Computed values

## SrSeO3 (strontium selenite) [P1, triclinic]
r2SCAN shifted to the HSE06 gap results
refractive index at 589 nm (at 48° from c): 1.64
refractive index at 589 nm (at 26° from b): 1.66
refractive index at 589 nm (at 4° from a): 1.70

## Rb2HgGeSe4 [I-42m], -1.5% biaxial strain in the (100) plane, other dimensions held
PBEsol+D3(BJ) results
energy relative to the unstrained cell: 2.999 meV/atom
mean in-plane stress, positive in tension: -1.186 GPa

## Ga4PtRhSr2 [Amm2, orthorhombic]
r²SCAN results
unscreened plasma energy of free electrons: 4.29 eV
least unscreened plasma energy over polarisations: 3.18 eV
lowest plasmon: 13.01 eV
plasmonic quality −ε1/ε2 at 633 nm: 0.69
sunlight absorbed by an opaque piece: 40 %
daylight through a 10 nm film: 42 %

## Ti-doped Al2O3 glass (21 cation % Ti)
r2SCAN+rVV10 results
remark: a learned potential made the glass
density: 3.378 g/cm³
Young's modulus: 152.450 GPa
mean coordination of the cations: 4.890
mean bond length: 1.847 Å
formation energy: -3.240 eV/atom

## AlGa2BP4 [R3m, rhombohedral], -0.75% biaxial strain in the (11-20) plane
PBEsol results
volume: 17.8 Å³ per atom

## ZrTi2Se4 [C2/m]
r²SCAN results
mean field temperature: 281 K
Curie Weiss temperature: 281 K
magnon bandwidth: 270 meV

## CaGe5Br12 [C2/m, monoclinic]
r2SCAN+rVV10 results
energy above hull: 14 meV/atom
cohesive energy: 3.08 eV/atom
density: 4.24 g/cm³

## CuAlTeSe [Cc], Si on Al's site
r2SCAN with HSE06 band edges results
unpaired electrons (charge +1): 0.00
unpaired electrons (charge 0): 1
unpaired electrons (charge -1): 0.00